* C6H12CaO14P2 in P-1, triclinic: r2SCAN+rVV10 density of states effective mass for electrons 4.5 m0, effective density of states in the conduction band at 300 K 2.4e+20 cm^-3, energy distance from the lowest conduction band to the next 0.37 eV, mh 27 m0, valence-band density-of-states effective mass 20 m0, effective valence band density of states (300 K) 2.2e+21 cm^-3
* barium tetrafluorostannate (BaSnF4) in Amm2, orthorhombic: r2SCAN meta-GGA harmonic average of the effective mass of holes over crystal directions 1.945 m0
* Bi2HgNpO8 in Cmmm, orthorhombic: r2SCAN meta-GGA principal component of the electric field gradient at the bismuth site -19.1 ×10²¹ V/m², Bi quadrupolar asymmetry parameter ηQ 0.39, unsigned quadrupole coupling constant (QCC) of Bi 195 MHz, position of the highest-frequency peak in the bismuth NQR spectrum 32.1 MHz
* BaGa12Ir6 in R-3m, rhombohedral: r2SCAN meta-GGA ε2 at 0.5 eV excluding the intraband (Drude) term 51, ε2 at 0.75 eV excluding the intraband (Drude) term 35, ε2 at 1 eV excluding the intraband (Drude) term 30, ε2 at 1.25 eV excluding the intraband (Drude) term 22, ε2 at 1.5 eV excluding the intraband (Drude) term 13, ε2 at 2 eV excluding the intraband (Drude) term 17
* glassy Sn0.56Hf0.23Al0.21O1.895: r2SCAN+rVV10 (remark: a learned potential made the glass; this method failed its lab check; its conductivities tend to be low) Allen-Feldman thermal conductivity at 100 K 0.402 W/mK, Allen-Feldman thermal conductivity at 150 K 0.551 W/mK, Allen-Feldman thermal conductivity at 200 K 0.662 W/mK, Allen-Feldman thermal conductivity at 250 K 0.742 W/mK, Allen-Feldman thermal conductivity at 400 K 0.873 W/mK, Allen-Feldman thermal conductivity at 500 K 0.914 W/mK
* CaO6PtSr3 in R-3c, rhombohedral, p-type carriers: HSE06 + SOC (remark: The holes are so heavy that they may hop rather than move in bands, which the calculation assumes) largest ratio of power factor to scattering time at 300 K 6.0 ×10¹⁰ W/(m K² s), largest ratio of power factor to scattering time at 600 K 5.1 ×10¹⁰ W/(m K² s), largest ratio of power factor to scattering time at 900 K 4.4 ×10¹⁰ W/(m K² s)
* C2HfNV2 in P3m1, trigonal: r2SCAN meta-GGA volume 10.0 Å^3/atom
* Pb2Si7C in R3m, on the lattice of Sn2Si7C: HSE06 hybrid DFT calculated band gap 0.00 eV
* AsIMg2 in R3m, rhombohedral: MACE-MPA-0 (machine-learned potential) C11 57.77 GPa, C12 17.22 GPa, C13 -4.29 GPa, C33 25.30 GPa, C44 -8.65 GPa
* CoHf2O5 in P21/m: r2SCAN+U net spin moment 0.00 μB per atom
* lithium calcium germanate (Li2CaGeO4) in I-42m, tetragonal, interstitial H atom: r2SCAN with HSE06 band edges (+1/−1) charge transition level above the VBM 4.32 eV, (+1/−1) charge transition level below the CBM 1.86 eV
* GaScSe2Te in Imm2, orthorhombic: r2SCAN meta-GGA volume 26.3 Å^3/atom
* gallium(III) arsenide (GaAs), Mg-C pair (Mg(Ga)–C(As)): HSE06 hybrid DFT pair binding energy for Fermi energy at the valence band edge (> 0 is attractive) -0.14 eV, pair binding energy for Fermi energy at mid-gap (> 0 is attractive) -0.14 eV, pair binding energy for Fermi energy at the conduction band edge (> 0 is attractive) -0.14 eV, pair binding energy for neutral defects (> 0 is attractive) -0.14 eV
* La4AsSe3 in Pm-3m: r2SCAN+rVV10 absorption cross section per particle volume (C_abs/V) for a small sphere immersed in water, 400 to 700 nm 16 μm²/μm³, absorption cross section per particle volume (C_abs/V) for a small sphere immersed in water, 700 to 1350 nm 27 μm²/μm³
* CoFe2InN in P4/mmm, tetragonal: r2SCAN meta-GGA reflectance at 450 nm 48 %, reflectance at 550 nm 45 %, reflectance at 633 nm 46 %, reflectance at 650 nm 46 %
* Fe8Mo3Ti in P3m1, trigonal: r2SCAN meta-GGA volume 13.1 Å^3/atom
* AsLiO4Zn in I-4, tetragonal: DFT (PBEsol) lowest q = 0 optical phonon frequency ν_opt (minus sign if imaginary) 157.4 cm^-1, mean high-frequency relative permittivity 3.080, average κL at 300 K 8.280 W/mK, κL (⊥ c, 300 K) 6.992 W/mK, lattice thermal conductivity parallel to c (300 K) 10.85 W/mK, lattice thermal conductivity (κxx + κyy + κzz)/3 at 300 K with one isotope per element 8.379 W/mK
* Co2InNNi in P4/mmm, tetragonal: r2SCAN meta-GGA μ_0M_s 0.45 T, spin polarisation at the Fermi level -58 %
* HgPb5S6 in C2/m, monoclinic, -1.6% biaxial strain in the (001) plane: HSE06 hybrid DFT d_max from Pb to its first coordination shell 3.131 Å, lattice strain Δd/d0 of the (001) planes 1.688 %
* In9SnTe6 in I4/m: r2SCAN+rVV10 ⟨q_Bader⟩(In) 0.44 e, ⟨q_Bader⟩(Sn) 0.58 e, ⟨q_Bader⟩(Te) -0.76 e
* nickel(II) oxide (NiO) in Fm-3m, cubic: r2SCAN+U μ_0M_s 0.00 T, E(lowest non-FM order) − E(FM) -110 meV per magnetic atom
* Ti3Pd2Cu in Cmmm: r2SCAN meta-GGA largest local spin moment inside an integration sphere 0.65 Bohr magnetons
* BiHfIrO6 in P-31c, at 300 K: r2SCAN meta-GGA third-order force as a percentage of the second-order force for classical thermal displacements 16, four-phonon share of heat-carrying phonon scattering in per cent 10, coherence contribution to lattice thermal conductivity in percent 16
* FeO7SbYb2 in Imma, orthorhombic: r2SCAN+U energy above hull (E_hull) 1 meV per atom, D_calc 8.06 g/cc, ΔHf (incl. SOC) -2.616 eV/atom
* Ni2SbTe in P-6m2, hexagonal: r2SCAN meta-GGA net spin moment 0.00 μB per atom
* perovskite calcium metaplumbate: HSE06 + SOC intrinsic σ/τ at 900 K 0.00020 ×10¹⁸ per Ω m s
* YRh2(111)/trigonal La2O3(0001): r2SCAN+rVV10 (remark: this method failed a lab check: work of separation) ideal work of separation (W_sep) 1.61 J m-2
* N2ZnZr in Pna2_1, orthorhombic: the study of doping limits (r2SCAN+rVV10, against HSE06's band edges) p-type dopability limit above the valence band edge 1.43 eV, n-type Fermi-level pinning position below the conduction band edge 1.34 eV
* LaNiRu in Imma: r2SCAN meta-GGA unscreened free-carrier plasma energy ħω_p 3.69 eV, lowest bare plasma energy over all polarisations 2.39 eV, lowest-energy plasmon 11.00 eV, plasmonic figure of merit −ε′/ε″ at 633 nm 0.03, αs (opaque sample) 39 %, T_lum (film thickness 10 nm) 18 %
* Br4FeTl in Pnna, orthorhombic: r2SCAN + SOC MAE density 0.023 MJ/m³, magnetocrystalline anisotropy energy 0.028 meV per magnetic atom
* lithium borocarbide (LiBC) in P6_3/mmc, hexagonal, (0001) surface plane: r2SCAN meta-GGA work function φ 1.52 eV
* TiTeSe in P21/m: r2SCAN+rVV10 unscreened free-carrier plasma energy ħω_p 1.81 eV, lowest bare plasma energy over all polarisations 0.75 eV, lowest-energy plasmon 18.63 eV, αs (opaque sample) 56 %, T_lum (film thickness 10 nm) 51 %, spectral extent of optical hyperbolicity 0.00 eV